Simulation summary

At the hybrid DFT (HSE06) level, Ba₂InSbO (P2₁/m, monoclinic) shows a calculated band gap Eg of 0.5 eV.
According to r2SCAN+rVV10 with HSE06 band edges, Sn on Sr's site in Sr2SnS4 (Ama2) (site 4b at 0.25 0.19 0.46) (remark: further charges may be stable) has a photoluminescence linewidth at 300 K for recombination of a conduction-band electron with the defect in charge state +1 of 0.46 eV.
At the r2SCAN+rVV10 level, Rb2Au2P2S6 (C2/m) shows a me* along b of 0.20 m0, a me* at 2° from c of 0.30 m0 and an electron effective mass m* along a direction tilted 2° from the reciprocal axis a* of 3.3 m0.
At the r2SCAN+rVV10 level, BeBrCl (Ima2) shows a calculated band gap Eg of 6.3 eV.
According to DFT (r2SCAN), a film with its surfaces parallel to the (110) planes of TaNiGa (thickness of about 12 Å, with substitution of the outermost Ga by Al) has a N(E) within ~0.2 eV of EF of 0.555 states/eV per atom.
According to DFT (r2SCAN), LaIrIn₂ (Cmcm, orthorhombic) has a zz component of the La electric-field-gradient tensor in its principal axis system of 11.8 ×10²¹ V/m², a La quadrupolar coupling constant CQ (absolute value) of 58.9 MHz, a highest La NQR frequency of 12.4 MHz, a zz component of the In electric-field-gradient tensor in its principal axis system of 8.45 ×10²¹ V/m² and an electric field gradient asymmetry η at the indium nucleus of 0.16.
At the r2SCAN+DMFT at 600 K level, NiO2 (P42/mnm) (double counting: following, bands: r2scan, kelvin: 600) shows a magnetic-ion character at the poorer band edge in DMFT, set to 0 if gapless or if a wide band determines the gap of 0.00 %.
According to DFT (r2SCAN), Au has an elastic stiffness constant C44 of 26.54 GPa, a Hill-averaged Poisson ratio of 0.442, an aggregate compressional wave velocity VP of 3.109 km s⁻¹, an isotropic aggregate VS of 1.004 km s⁻¹ and a θD^el of 130.8 K. As measured, it has a C44 of 42 GPa (fcc, 298 K), a Poisson's ratio of 0.42 (hard drawn), a longitudinal speed of sound of 3240 m/s (293 K, hard-drawn), a transverse speed of sound of 1200 m/s, or 1.2 km/s (293 K, hard-drawn) and a Debye temperature of 170 K (fcc, 298 K).